First-principles data

We ran DFT (r2SCAN) on lithium nickel phosphate in Pnma (remark: the highest polar mode's) and found that its zone-centre transverse optical phonon frequency is 1134 cm^-1.

When Ag₂TaNbTe₅ in P1 is calculated with r2SCAN+rVV10, the V/N is 26.5 Å^3/atom.

We ran hybrid DFT (HSE06) on Rb₄NaCr₃Br₁₂ in Im3̄m and found that its theoretical bandgap is 0.00 eV.

We ran r2SCAN+rVV10 on C₁₈H₁₀Cl₈CuF₄N₂S₂ in P1̄ and found that its 45 component of the elastic stiffness tensor in Voigt notation is 0.0 GPa, its 46 component of the elastic stiffness tensor in Voigt notation is -1.4 GPa and its 56 component of the elastic stiffness tensor in Voigt notation is 1.0 GPa.